CeBS3 (Pna21), at 600 K by DFT-r2SCAN => frequency at which the normalised accumulated lattice thermal conductivity for 100 nm crystallites reaches 50% 42 cm⁻¹, frequency at which the normalised accumulated lattice thermal conductivity for 100 nm crystallites reaches 90% 116 cm⁻¹
La2CuSn3 (Fmmm) by DFT-r2SCAN => avg. Bader vol. (La) 25.2 Å³, avg. Bader vol. (Cu) 19.9 Å³, avg. Bader vol. (Sn) 31.4 Å³
AuPtLaSi2 (P4/nmm, #129) by DFT-r2SCAN => D(E_F) with spin-orbit interaction 0.30 per eV per atom
Ba(PF6)2 (P1) by DFT-r2SCAN (remark: signs depend on the cell's orientation) => second-order non-linear optical coefficient d11 0.00 pm/V, second-order non-linear optical coefficient d32 0.00 pm/V, second-order non-linear optical coefficient d12 0.00 pm/V, second-order non-linear optical coefficient d13 0.00 pm/V
AlCaGe (P-6m2, #187) by DFT-r2SCAN => avg. Bader vol. (Ca) 15.0 Å³, avg. Bader vol. (Al) 15.2 Å³, avg. Bader vol. (Ge) 38.3 Å³
cubic BAs (F-43m, #216), B 1s level, reference: ZrB2, in space group 191 by DFT-r2SCAN => binding energy E_B (E_VBM = 0) 188.35 eV, BE shift 0.45 eV, initial-state contribution to the core-level shift 0.37 eV, final-state contribution to the CLS 0.08 eV
CuPdTe3 (P21/m) by r2SCAN+rVV10 => abs. cross section per particle volume (small sphere in water, 400–700 nm) 24 μm²/μm³, abs. cross section per particle volume (small sphere in water, 700–1350 nm) 4.1 μm²/μm³
PuAgBaO5 (C2/c, #15) by DFT-r2SCAN => m*_DOS (electrons) 6.8 m_0, effective density of states for electrons at T = 300 K 4.4e+20 cm⁻³, energy distance to the next-lowest conduction band with the same spin orientation 0.05 eV, effective mass of holes 4.1 m_0, density of states effective mass of holes 6.7 m_0, effective valence band density of states (300 K) 4.3e+20 cm⁻³
PdNi2Sb6 (P-31m, #162) by PBEsol+SOC => plasma frequency 3.5 eV, square root of the mean-square Fermi velocity 0.52 ×10⁶ m/s, logarithmic average phonon frequency ω_log 12 meV, ħω̄_2 15 meV, λ⟨ω²⟩ 57 meV², phonon energy ħω where cumulative λ(ω) reaches λ/2 12 meV
C2H3KN8O2 (P-1, #2) by r2SCAN+SOC => r2SCAN-calculated gap including spin-orbit effects 2.83 eV
AgBi2O4 (P4/ncc) by DFT-r2SCAN => vibrational free energy at 50 K 48 meV atom⁻¹, vibrational free energy at 100 K 44 meV atom⁻¹, vibrational free energy at 200 K 28 meV atom⁻¹, vibrational free energy at 298 K 4 meV atom⁻¹, vibrational free energy at 600 K -112 meV atom⁻¹, vibrational free energy at 1000 K -322 meV atom⁻¹
ZrNbTi2Si4 (Pm) by DFT-r2SCAN => ΔE_f -0.8 eV atom⁻¹
CoO2 (C2/m, #12) by r2SCAN+U+rVV10 shifted to the HSE06 gap => refractive index n for 589 nm light polarised normal to (001) 2.61, n_a(589 nm) 3.46, refractive index for 589 nm light polarised parallel to the b-axis 3.48
glassy GeTeS (atomic ratio Ge:Te:S = 47:24:29) by r2SCAN+rVV10 (remark: a learned potential made the glass; this method failed its lab check; its conductivities tend to be low) => k_AF (T = 300 K) 0.187 W/m·K, thermal diffusivity α at 300 K 0.132 mm²/s
ReBa2TlN4 (P21/m, #11) by DFT-r2SCAN => m_h* (∥ b) 0.84 m_0, hole effective mass along [10−1] 4.4 m_0, hole effective mass at 19° from [101] 8.9 m_0
Ti2HfCaO7 (P-1, #2), substitutional promethium impurity at the calcium site, site 2i at 0.25 0.5 0.5, in the growth that favours it most by r2SCAN with HSE06 band edges (remark: further charges may be stable) => E_f(q = +1, E_F = E_VBM) -4.01 eV